When a Ni-on-Cu substitution in monoclinic Cu2SiS3 (4a site at (0, 0.25, 0.5)) is calculated with r2SCAN with HSE06 band edges, the (0/+) CTL above the VBM is 0.73 eV, the donor ionization energy (0/+) is 1.72 eV, the acceptor ionization energy (-/0) is 1.67 eV and the (-/0) CTL below the CBM is 0.78 eV.
When a Sc antisite on the As site in zircon-type ScAsO4 (space group No. 141) is calculated with hybrid DFT (HSE06), the (2+/3+) CTL above the VBM is 1.61 eV, the (2+/3+) CTL below the CBM is 4.39 eV, the (+/2+) CTL above the VBM is 1.66 eV and the (+/2+) CTL below the CBM is 4.34 eV.
We ran hybrid DFT (HSE06) on an Al-on-Be substitution in BeGeAs2 (space group No. 122) (remark: further charges may be stable) and found that its (0/+) CTL above the VBM is 1.26 eV and its donor ionization energy (0/+) is 0.03 eV.
When interstitial Fe in non-crystalline Si2N2O (site-averaged) is calculated with hybrid DFT (HSE06) (remark: this method failed its lab check in oxides; a learned potential made the glass), the (+/2+) CTL above the VBM is 1.62 eV, the (+/2+) CTL below the CBM is 3.06 eV, the (0/+) CTL above the VBM is 2.43 eV, the donor ionization energy (0/+) is 2.25 eV, the (0/2+) CTL above the VBM is 2.03 eV and the (0/2+) CTL below the CBM is 2.66 eV.
We ran r2SCAN with HSE06 band edges on a vacancy on the Ag sublattice in chalcopyrite GaAgSe2 and found that its acceptor ionization energy (-/0) is 0.05 eV and its (-/0) CTL below the CBM is 1.35 eV.
When a Ba interstitial in rock-salt BaSe (space group No. 225) is calculated with r2SCAN+rVV10 with HSE06 band edges (remark: further charges may be stable), the (+/2+) CTL above the VBM is 2.58 eV and the (+/2+) CTL below the CBM is 0.23 eV.
When a Li-on-Ca substitution in B1 CaSe is calculated with r2SCAN+rVV10 with HSE06 band edges (remark: further charges may be stable), the acceptor ionization energy (-/0) is 0.32 eV and the (-/0) CTL below the CBM is 2.65 eV.
We ran DD-RSH-CAM on a vacancy on the N sublattice in U3CdNa4N8 (space group No. 166) (18h position, fractional coordinates 0.15, 0.85, 0.1) and found that its (2+/3+) CTL above the VBM is 0.73 eV and its (2+/3+) CTL below the CBM is 2.05 eV.
We ran hybrid DFT (HSE06) on a vacancy on the H sublattice in CdC4N2H4Cl2 (space group No. 12) and found that its (0/+) CTL above the VBM is 2.85 eV, its donor ionization energy (0/+) is 1.00 eV, its acceptor ionization energy (-/0) is 3.54 eV and its (-/0) CTL below the CBM is 0.30 eV.
When a Si-on-Hf substitution complexed with interstitial H in m-HfO2 is calculated with DFT (r2SCAN), the (-/+) CTL above the VBM is 2.65 eV.
When an Al-on-Hf substitution in Hf3Ba2O8 (space group No. 12) (4h position, fractional coordinates 0, 0.26, 0.5) is calculated with r2SCAN with HSE06 band edges, the acceptor ionization energy (-/0) is 1.13 eV and the (-/0) CTL below the CBM is 4.57 eV.
We ran DD-RSH-CAM on a vacancy on the O sublattice in orthorhombic Mo3Sc2O12 (Wyckoff position 8d at (0.24, 0.32, 0.49)) (remark: further charges may be stable) and found that its (+/2+) CTL above the VBM is 4.72 eV, its (+/2+) CTL below the CBM is 2.67 eV, its (0/+) CTL above the VBM is 5.46 eV and its donor ionization energy (0/+) is 1.93 eV.